{"formula": "MnCl₂·H₂O", "sg": "No. 62", "case": "neutral missing chlorine atom, 4c position, (x, y, z) = (0.47, 0.25, 0.63), chlorine-rich environment", "xc": "r2SCAN+U+rVV10", "change of net moment [μB]": 1}
{"formula": "CaV₄O₉", "sg": "No. 85", "case": "neutral missing oxygen atom, 8g (0.0, 0.32, 0.56), oxygen-rich growth", "xc": "r2SCAN+U", "change of net moment [μB]": 2}
{"formula": "NbV₃O₈", "sg": "No. 8", "case": "neutral missing niobium atom, in the niobium-rich limit", "xc": "r2SCAN+U", "change of net moment [μB]": 1}
{"formula": "Co₂V₂O₇", "sg": "No. 14", "case": "neutral missing cobalt atom, 4e site (0.31, 0.11, 0.18), under Co-rich conditions", "xc": "r2SCAN+U", "change of net moment [μB]": 3}